Simulation summary

Pd2ThEu (P2_1/m) by r2SCAN → convex hull distance ΔE_hull 0.0 meV per atom, cohesive energy 4.84 eV atom⁻¹, total density of states (TDOS) at EF 0.77 per eV per atom, γ_band 7.24 mJ/(mol K²), D_calc 9.90 g/cm³, ΔEf with SOC -0.777 eV atom⁻¹
Co2SrSi2 (Cmcm) by r2SCAN → convex hull distance ΔE_hull 75 meV per atom, cohesive energy 4.50 eV atom⁻¹, total density of states (TDOS) at EF 0.09 per eV per atom, γ_band 1.00 mJ/(mol K²), D_calc 4.74 g/cm³